Simulation summary

PBE run on TiTaC₂ (R3̄m) finished: conventional cell volume (hexagonal axes) = 128.9 Å³, number of atoms in the cell = 12
SevenNet-l3i5 (machine-learned potential) run on HfZr₂TaMo₂ (Imm2) finished: conventional cell volume (12 atoms) = 234.8 Å³
PET-OMat-S (machine-learned potential) run on HfMo₅ (Cmmm) finished: conventional cell volume (Z = 2) = 198.0 Å³, volume per atom = 16.50 Å³
r2SCAN run on Eu2CuO4 (I4/mmm) finished: conventional cell volume (Z = 2) = 180.2 Å³
LDA run on 2H-germanium finished: conventional cell volume = 89.11 Å³, number of atoms in the cell = 4
r2SCAN run on Ta2Nb2MoRuN6 (P-6) finished: conventional cell volume (Z = 1) = 135.8 Å³
r2SCAN run on K2Ge(OH)6 (R-3) finished: conventional cell volume (hexagonal axes, 45 atoms) = 436.0 Å³
r2SCAN+rVV10 run on SnTiS₃Te (P3m1) finished: conventional cell volume = 140.0 Å³, number of atoms in the cell = 6
r2SCAN run on VP₂O₇ (P2₁2₁2₁) finished: conventional cell volume = 521.6 Å³, number of formula units Z = 4
r2SCAN run on Ti₅Zn₄Al (P4/mmm) finished: conventional cell volume (Z = 1) = 155.2 Å³, volume per atom = 15.52 Å³
PET-MAD-S 1.6 (machine-learned potential) run on KBiTe₂ (R3m) finished: conventional cell volume (hexagonal axes, 12 atoms) = 449.3 Å³
PBE run on In₂AlAsSb₂ (Pm) finished: conventional cell volume = 383.2 Å³, number of formula units Z = 2
r2SCAN run on Yb₂Zn₃Ge₃ (C2/m) finished: conventional cell volume = 613.4 Å³, number of atoms in the cell = 32
MACE-MPA-0 (machine-learned potential) run on Zr4CoAg (P4/mcc) finished: conventional cell volume = 242.0 Å³, number of atoms in the cell = 12
PBE run on Sc₃AlN₄ (Pm) finished: conventional cell volume = 102.4 Å³, number of formula units Z = 1
PBEsol run on Cu3Au-type MnPt₃ finished: conventional cell volume (Z = 1) = 58.03 Å³
r2SCAN run on Cd₂HgZnSe₄ (Pm) finished: conventional cell volume = 219.6 Å³, number of formula units Z = 1, volume per atom = 27.45 Å³
PBEsol run on CsKH₂O₂ (P1) (remark: doubtful: it relaxed to a cell whose proportions differ from the given one's by over 8%) finished: conventional cell volume = 96.07 Å³, number of formula units Z = 1
r2SCAN run on Cs₂PdF₆ (Fm3̄m) finished: conventional cell volume (36 atoms) = 725.5 Å³, volume per atom = 20.15 Å³
PBEsol run on LaNiAs (I4₁md) finished: conventional cell volume (12 atoms) = 238.5 Å³
LDA run on KRbS (P6₃/mmc) finished: conventional cell volume (Z = 2) = 169.0 Å³
PBEsol run on NdPt₂Si₂ (I4/mmm) finished: conventional cell volume = 171.8 Å³, number of formula units Z = 2
r2SCAN+U run on BeCo₃₅O₃₆ (Pm) finished: conventional cell volume = 846.0 Å³, number of atoms in the cell = 72
r2SCAN run on Ba₃Sc₄O₉ (R3̄) finished: conventional cell volume (hexagonal axes, 48 atoms) = 690.7 Å³
HSE06 run on V₅Cr (P4/mmm) finished: conventional cell volume (6 atoms) = 76.22 Å³, volume per atom = 12.70 Å³
PET-OMAD-S (machine-learned potential) run on LuCuSn (P63/mmc) finished: conventional cell volume (Z = 2) = 119.5 Å³, volume per atom = 19.92 Å³
r2SCAN+rVV10 run on Cs₂Mg₃Te₄ (Ibam) finished: conventional cell volume = 1345 Å³, number of formula units Z = 4
BEEF-vdW run on TiAuZnAl (P2/m) finished: conventional cell volume (4 atoms) = 64.74 Å³
r2SCAN run on Y2Mn3RuGe4 (P-4m2) finished: conventional cell volume (Z = 1) = 177.2 Å³
PET-OMat-S (machine-learned potential) run on SnSi₄C₅ (I4̄m2) finished: conventional cell volume = 230.3 Å³, number of atoms in the cell = 20
r2SCAN run on Pb₂CdBeSe₄ (P3m1) finished: conventional cell volume = 237.7 Å³, number of formula units Z = 1
PET-OMat-S (machine-learned potential) run on TiMoFe₂ (P4/mmm) finished: conventional cell volume (4 atoms) = 51.51 Å³, volume per atom = 12.88 Å³